Calculated properties

1. β-Ga2O3 [C2/m], C_O-Si_Ga: hybrid DFT (HSE06) (remark: C_O–Si_Ga(+5) may not be converged) E_bind (C_O[4+] + Si_Ga[+] → (C_O-Si_Ga)[5+], energy released on pairing) -0.89 eV
2. alpha-quartz SiO2, C_Si-Sn_Si: hybrid DFT (HSE06) (remark: the host may rearrange around C_Si–Sn_Si(-1)) E_bind (C_Si[0] + Sn_Si[-] → (C_Si-Sn_Si)[-], energy released on pairing) 0.94 eV
3. wurtzite GaN, Ge_Ga-O_N: DFT (r2SCAN) E_bind (Ge_Ga[+] + O_N[+] → (Ge_Ga-O_N)[2+], energy released on pairing) -0.84 eV
4. θ-Al2O3 [C2/m], Ga_Al-Ga_Al: hybrid DFT (HSE06) (remark: some electrons of Ga_Al–Ga_Al(-2) may be the host's own; the host may rearrange around Ga_Al–Ga_Al(-2)) E_bind (Ga_Al[0] + Ga_Al[0] + 2 e⁻ → (Ga_Al-Ga_Al)[2-], energy released on pairing) 0.10 eV
5. β-SiC, N_C-V_Si: hybrid DFT (HSE06) (remark: v_Si can rearrange into a lower defect) E_bind (EF = Ev + Eg/2, energy released on pairing) 1.48 eV, E_bind (n-type limit, EF = Ec, energy released on pairing) 2.39 eV, E_bind (neutral pair from neutral constituents, energy released on pairing) 2.59 eV